When Rb4CuZn3F12 (I4/mmm) is calculated with r2SCAN, the total magnetic moment per atom is 0.0 Bohr magnetons per atom.
When La2RuGa12 (P4/nbm) is calculated with r2SCAN, the NN Ga–Ga separation is 2.46 Å, the shortest Ru–Ga bond length is 2.53 Å and the shortest La–Ga bond length is 3.17 Å.
We ran r²SCAN+rVV10 on P63mc CdBr2(0001) [4H polytype] on F-43m BN(110) and found that its work of separation per unit area is 0.308 J m-2, its minimum interfacial distance is 3.24 Å and its interfacial dipole energy is -0.166 eV.
We ran r²SCAN+rVV10 with HSE06 band edges on 1L WSe2 contacted by PtTe2 (remark: this method failed a lab check: a barrier's change between two contacts, against spectra) and found that its barrier height ΦBn is 0.878 eV and its barrier height ΦBp is 0.871 eV.
We ran r²SCAN and r²SCAN+rVV10 on Pt2SnO6 (C2/m) and found that its optical dielectric constant is 6.06, its ionic dielectric constant is 3.51, its n is 2.46, its birefringence is 0.939, its sub-bandgap reflectance is 0.178 and its electronic polarizability is 16.2 Å³ per formula unit.
When MnO24P6V5 (P1) is calculated with r²SCAN+U, the energy above the convex hull is 65 meV/atom and the crystallographic density Dx is 3.39 g/cc.
When NaNdSe2 (R-3m) is calculated with r²SCAN with spin–orbit coupling, the Seebeck coefficient α at 900 K without doping is -503 μV/K.
When a sodium monovacancy in AlNaO4Si (Pca21) (Wyckoff site 4a, x = 0.02, y = 0.05, z = 0) is calculated with r²SCAN with HSE06 band edges (remark: further charges may be stable), the 0–0 transition energy for electron capture starting from charge state 0 is 4.57 eV, the structural relaxation energy after a defect of charge 0 captures an electron is 1.43 eV, the mean phonon energy of the q → q − 1 electron-capture transition with q = 0 is 85 meV, the Huang–Rhys factor (lower bound) for electron capture in the 0 charge state is 16.8, the classical ΔEb for nonradiative electron capture at charge 0 is 1.73 eV and the luminescence band maximum for radiative capture of an electron by the defect with charge 0 is 3.15 eV.